Calculated properties

Q: What does DFT-r2SCAN give for Zn2GeF8 in C2/m?
A: The hole mass (along c) is 1.1 m_e and the hole mass (along a) is 24 m_e.

Task: estimate the r²SCAN+rVV10 result for a Sn(100) coating on Ta$_{2}$O$_{5}$(100) (remark: this method failed a lab check: a work of adhesion's change between two substrates).
Answer: work of separation 0.470 J/m², work of adhesion (at most twice the metal's surface energy) 0.469 J/m² and contact angle 102 degrees

Task: estimate the DFT-r2SCAN result for RbLiMgO$_{2}$ in C2/m.
Answer: quadrupole coupling size (Li) 0.166 MHz, highest NQR line (Li) 0.088 MHz, field gradient Vzz (Mg) 1.76 ×10²¹ V/m², field gradient's asymmetry (Mg) 0.50, quadrupole coupling size (Mg) 8.49 MHz and highest NQR line (Mg) 2.44 MHz

Q: What does r²SCAN + SOC give for β-LiAsSe$_{2}$ (remark: The undoped crystal's own electrons and holes change the coefficient by 10 μV/K or more up to 10¹⁹ per cm³ at 900 K, and the second set's often at heavier doping and lower temperature too. Those values, of which some even have their sign reversed, hang on the gap, and on giving electrons and holes the same relaxation time. r2SCAN usually makes a gap too narrow. HSE06 gives these bands a gap of 1.21 eV)?
A: The undoped Seebeck coefficient (600 K) is -413 μV/K and the undoped Seebeck coefficient (900 K) is -335 μV/K.

Q: What does r²SCAN+rVV10 give for La$_{6}$As$_{5}$ in C2/m?
A: The nearest neighbours (La–As) is 2.97 Å.

Q: What does DFT-HSE06 give for FeP3O9 in P-1?
A: The sizes of the largest moments within atomic spheres (Fe) is 4.04 μB and the sizes of the largest moments within atomic spheres (O) is 0.10 μB.

Task: estimate the MACE-MPA-0 (machine-learned potential) result for Hf$_{4}$CuZn in P4/mmm.
Answer: volume 19 Å³/atom

Q: What does DFT-HSE06 give for TiNbSi$_{4}$ in P$\bar{1}$?
A: The formation energy is -0.5 eV/atom.

Task: estimate the r²SCAN+rVV10 result for non-crystalline Si$_{0.93}$Sr$_{0.07}$O$_{0.305}$N$_{1.083}$ (remark: a learned potential made the glass).
Answer: density 3.111 g/cm³, Young's modulus 210.950 GPa, mean coordination of the cations 4.245, mean bond length 1.837 Å and formation energy -1.489 eV/atom

Task: estimate the DFT-r2SCAN result for SrCu(HF$_{2}$)F$_{4}$ in P$\bar{1}$.
Answer: mean Bader charge (Sr) 1.77 e, mean Bader charge (Cu) 1.59 e, mean Bader charge (H) 0.74 e and mean Bader charge (F) -0.68 e

Q: What does DFT-r2SCAN give for C$_{16}$H$_{18}$O$_{3}$ in P2$_{1}$?
A: The r2SCAN gap without the coupling is 2.71 eV.

Task: estimate the DFT-r2SCAN result for MgPdAs in F$\bar{4}$3m.
Answer: absorption of a small sphere in water (400 to 700 nm) 28 μm²/μm³ and absorption of a small sphere in water (700 to 1350 nm) 7.7 μm²/μm³

Task: estimate the PBEsol on HSE06 bands + SOC result for holes in rock-salt YN in Fm-3m.
Answer: highest phonon energy 71 meV

Task: estimate the DFT-r2SCAN result for AgPu(PO$_{4}$)$_{2}$ in P$\bar{1}$.
Answer: electron density of states mass 11 m_e, effective density of conduction states at 300 K 9.7e+20 per cm³, distance to the next conduction band of its spin 0.35 eV, hole mass 9.9 m_e, hole density of states mass 8.6 m_e and effective density of valence states at 300 K 6.4e+20 per cm³

Q: What does r²SCAN+rVV10 give for Tl$_{2}$H$_{2}$S in C2/m?
A: The electrons per atom (filled shells, Tl 6s) is 1.8, the band centre from the valence band top (filled shells, Tl 6s) is -4.38 eV, the electrons per atom (filled shells, Tl 6p) is 1.0, the electrons per atom (filled shells, H 1s) is 1.0, the band centre from the valence band top (filled shells, H 1s) is -6.22 eV and the electrons per atom (filled shells, S 3p) is 4.6.

Q: What does r²SCAN+rVV10 give for ordered TaSe$_{1.5}$S$_{0.5}$ in P$\bar{6}$m2?
A: The states at Fermi level with spin-orbit coupling is 0.50 per eV per atom.

Q: What does DFT-r2SCAN give for uranium beryllide (UBe$_{13}$) in Fm$\bar{3}$c?
A: The reflectance (450 nm) is 48 %, the reflectance (550 nm) is 47 %, the reflectance (633 nm) is 48 % and the reflectance (650 nm) is 49 %.

Task: estimate the DFT-r2SCAN result for HfPd$_{6}$Ge in Cmmm.
Answer: interband ε2 (0.5 eV) 28, interband ε2 (0.75 eV) 26, interband ε2 (1 eV) 30, interband ε2 (1.25 eV) 29, interband ε2 (1.5 eV) 39 and interband ε2 (2 eV) 28

Task: estimate the HSE06 + SOC result for electrons in YAg(CO3)2 in C2/c.
Answer: Seebeck coefficient at 900 K (doping 1e+18 per cm³) -612 μV/K, Seebeck coefficient at 900 K (doping 1e+19 per cm³) -414 μV/K, Seebeck coefficient at 900 K (doping 1e+20 per cm³) -223 μV/K and Seebeck coefficient at 900 K (doping 1e+21 per cm³) -72 μV/K

Task: estimate the DFT-r2SCAN result for Ti$_{2}$MnPt in Fm$\bar{3}$m.
Answer: magnetisation 0.21 T and spin polarisation at Fermi level -30 %

Q: What does DFT-r2SCAN give for SrMg$_{9}$Cu$_{3}$ in C2/m?
A: The reflectance (450 nm) is 74 %, the reflectance (550 nm) is 78 %, the reflectance (633 nm) is 78 % and the reflectance (650 nm) is 78 %.

Task: estimate the DFT-HSE06 result for Cd4TeSeS2 in I-4.
Answer: calculated band gap 1.6 eV

Task: estimate the r²SCAN + SOC result for NiN$_{2}$Se$_{2}$ in C2/m (remark: The undoped crystal's own electrons and holes change the coefficient by 10 μV/K or more up to 10²⁰ per cm³ at 300 K, up to 10²⁰ at 600 K and up to 10²⁰ at 900 K, and the second set's often at heavier doping and lower temperature too. Those values, of which some even have their sign reversed, hang on the gap, and on giving electrons and holes the same relaxation time. r2SCAN usually makes a gap too narrow. HSE06 gives these bands a gap of 0.30 eV).
Answer: undoped Seebeck coefficient (third, 300 K) -311 μV/K, undoped Seebeck coefficient (third, 600 K) -287 μV/K and undoped Seebeck coefficient (third, 900 K) -257 μV/K

Task: estimate the DFT-HSE06 result for BaLaBiBeS5 in P212121.
Answer: calculated least direct gap 2.91 eV and calculated band gap with spin-orbit coupling 2.56 eV

Q: What does DFT-r2SCAN give for WRuIr2O8 in Cmm2 (+3% uniaxial strain along [100])?
A: The calculated band gap is 0.0 eV.

Task: estimate the SCAN+rVV10 result for Rb$_{2}$NaSmCl$_{6}$ in Fm$\bar{3}$m.
Answer: formation energy -2.3 eV/atom

Task: estimate the DFT-r2SCAN result for HfZrFe2 in Fm-3m.
Answer: volume 16 Å³/atom

Task: estimate the DFT-HSE06 result for La on Hf's site next to Sc on Hf's site in monoclinic HfO2 in P21/c.
Answer: binding energy (positive if they attract) (Fermi level at mid-gap) -0.11 eV and binding energy (positive if they attract) (Fermi level at the conduction band's bottom) -0.11 eV

Task: estimate the r²SCAN+rVV10 result for C$_{10}$H$_{5}$F$_{5}$Fe in P2$_{1}$/m (remark: elastically unstable).
Answer: elastic constant (C44) 5.4 GPa, elastic constant (C55) 3.5 GPa, elastic constant (C66) -2.1 GPa, elastic constant (C15) 1.0 GPa, elastic constant (C25) -2.0 GPa and elastic constant (C35) -0.1 GPa

Q: What does PBEsol+DMFT at 600 K with a fixed double counting, paramagnetic give for Ti$_{5}$Co$_{2}$ZnC$_{5}$ in P4/mmm (double counting: fixed, bands: pbesol, kelvin: 600)?
A: The paramagnet's gap by DMFT is 0.0 eV, the mass enhancement by DMFT is 1.65, the electronic heat capacity coefficient γ by DMFT, per formula unit is 21.5 mJ/(mol K²), the paramagnet's largest lasting local moment along one axis by DMFT is 0.51 μB and the largest instantaneous local moment along one axis by DMFT is 1.52 μB.

Task: estimate the DFT-r2SCAN result for ZnPtIrO$_{6}$ in P$\bar{3}$1c.
Answer: shear modulus 56.6 GPa, Young's modulus 151 GPa, Poisson ratio 0.33, density 9.18 g/cm³, hydrostatic bulk modulus 139 GPa and universal anisotropy index 1.2

Q: What does DFT-r2SCAN give for MgHf$_{2}$Zr in P4mm?
A: The density of states within about 0.4 eV of the Fermi level is 0.868 states/eV per atom.